Q: What does r2SCAN with HSE06 band edges give for the point defect N_i in Ga2AlN3 (Imm2, No. 44)?
A: The trap depth E_c − E_t (2+/+) is 3.36 eV, the trap level E_t − E_v (+/0) is 2.37 eV, the trap depth E_c − E_t (+/0) is 1.40 eV, the trap level E_t − E_v (0/-) is 2.63 eV and the trap depth E_c − E_t (0/-) is 1.13 eV.

Task: estimate the r2SCAN with HSE06 band edges result for the point defect Bi_Mo in Cs5BiMo4O16 (C2/c, No. 15) (Wyckoff site 8f, x = 0.21, y = 0.31, z = 0.64).
Answer: trap depth E_c − E_t (3+/2+) 4.05 eV, trap level E_t − E_v (0/-) 1.90 eV and trap depth E_c − E_t (0/-) 2.97 eV